With r²SCAN, harmonic, we obtain for YZr2Sn (space group Cmcm) an upper-to-lower edge frequency ratio of the lowest phonon band gap (r2SCAN, 1 if no gap) of 1, a r2SCAN-calculated energy of zero-point motion of 24.9 meV per atom and a phonon entropy at 298 K calculated with r2SCAN of 150.0 J/(mol K). With r²SCAN, we obtain for MgIrAuIn (space group P4mm) a distance to the convex hull of 78 meV per atom, an atomisation energy per atom of 4.00 eV atom⁻¹, a DOS at the Fermi level of 0.26 per eV per atom, a band value of the electronic specific heat coefficient of 2.48 mJ/(mol K²), a theoretical density of 12.79 g/cm³ and a formation enthalpy with spin-orbit coupling of -0.324 eV atom⁻¹.